Calculated properties

Compound  Space group  Method  Remark  Lowest plasmon energy for the most conductive or the average polarisation [eV]
orthorhombic Mg₄AuHg  Pmc2₁  r²SCAN, for the best-conducting or the mean polarisation  -  10.40
tetragonal Ca₃LaIr  P4/mmm  r²SCAN, for the best-conducting or the mean polarisation  above a zero of ε1 at 4.07 eV that is too damped to count  9.70
monoclinic HfNb₂S₉  P2₁/m  r²SCAN, for the best-conducting or the mean polarisation  above a zero of ε1 at 2.79 eV that is too damped to count  21.08
monoclinic Ba₃Rh₂In₂  C2/m  r²SCAN+rVV10, for the best-conducting or the mean polarisation  above a zero of ε1 at 0.75 eV that is too damped to count  8.68